Computed values

At the r²SCAN level, inverse spinel nickel(II) aluminate [Imma, orthorhombic] shows a unit cell volume of 259.3 Å³ and a number of atoms in the cell of 28.

According to GGA-PBE, hexagonal barium metatitanate has a unit cell volume of 408.6 Å³ and a number of formula units Z of 6.

According to r²SCAN, MoWSi4 [P4/nmm, tetragonal] has a unit-cell volume of 160.9 Å³ and a number of formula units Z of 2.

According to MACE-MPA-0+D3(BJ) (machine-learned potential), ordered Sn0.5Ge0.5Se2 [C2/c, monoclinic] has a cell volume V (24 atoms) of 567.5 Å³ and a volume per atom of 23.65 Å³.

According to PET-OMat-S+D3(BJ) (machine-learned potential), As2O3 [Pnma] has a cell volume V (Z = 4) of 278.1 Å³.

At the PET-OMat-S (machine-learned potential) level, chalcopyrite copper aluminium disulphide [I-42d, tetragonal] shows a unit cell volume (16 atoms) of 299.3 Å³.

At the GGA-PBEsol level, Zr2NbAu [P4/mmm] shows a volume of the conventional unit cell of 77.30 Å³ and a number of formula units Z of 1.

According to r²SCAN, Li4Cu2NiO5 [C2/m] has a cell volume V of 211.7 Å³, a number of formula units Z of 2 and a volume per atom of 8.820 Å³.

According to MACE-MPA-0 (machine-learned potential), AgIn6Bi [P4/mmm, tetragonal] (remark: doubtful: it relaxed to a cell whose proportions differ from the given one's by over 8%) has a conventional cell volume of 213.4 Å³, a number of formula units Z of 1 and a volume per atom of 26.67 Å³.

According to GGA-PBEsol, RbTe [Pbam] has a volume of the unit cell of 303.5 Å³ and a number of atoms in the cell of 8.

At the HSE level, Tl2BaCr2O8 [R-3m, rhombohedral] shows a volume of the unit cell (hexagonal axes, Z = 3) of 662.6 Å³.

At the r²SCAN level, TaAl2 [P4/mmm] shows a volume of the unit cell of 63.34 Å³ and a number of formula units Z of 1.

According to GGA-PBE, Pd6Ge2Si [P-6, hexagonal] has a conventional cell volume (Z = 1) of 136.6 Å³ and a volume per atom of 15.18 Å³.

According to r²SCAN, BaSr9Be4Ti2N12 [P4/nmm, tetragonal] has a volume of the conventional unit cell of 941.4 Å³, a number of formula units Z of 2 and a volume per atom of 16.81 Å³.

According to PET-MAD-S 1.6 (machine-learned potential), MgCu2GeSe4 [I-42m, tetragonal] has a unit cell volume (16 atoms) of 363.1 Å³.

At the PET-OMat-S (machine-learned potential) level, Li2Lu2Pd2PbSi [R3m] shows a conventional cell volume (hexagonal axes) of 425.1 Å³ and a number of formula units Z of 3.

According to r²SCAN, γ′-trinickel aluminide [Pm-3m, cubic] has a cell volume V (Z = 1) of 43.84 Å³ and a volume per atom of 10.96 Å³.

According to r2SCAN+rVV10, KGaGe4Se10 [I-4, tetragonal] has a cell volume of 1119 Å³ and a number of atoms in the cell of 32.

According to r2SCAN+SOC, In8As7Sb [P-4m2, tetragonal] has a cell volume V of 468.8 Å³, a number of formula units Z of 1 and a volume per atom of 29.30 Å³.

According to PET-MAD-S 1.6 (machine-learned potential), Ba4SiI4 [C2/m] has a cell volume V of 871.5 Å³ and a number of atoms in the cell of 18.

According to rev-vdW-DF2, Ge2C [I4/mmm, tetragonal] has a unit-cell volume of 90.10 Å³, a number of formula units Z of 2 and a volume per atom of 15.02 Å³.

At the GGA-PBE level, SrPbZrTiO6 [I-4, tetragonal] shows a cell volume V (Z = 2) of 266.0 Å³.

At the r2SCAN+rVV10 level, Be3Zn5As4I4 [P1, triclinic] shows a volume of the unit cell (16 atoms) of 394.9 Å³ and a volume per atom of 24.68 Å³.

According to r2SCAN+rVV10, AuSn4Se2S [P2/m, monoclinic] has a unit cell volume (Z = 1) of 195.2 Å³ and a volume per atom of 24.40 Å³.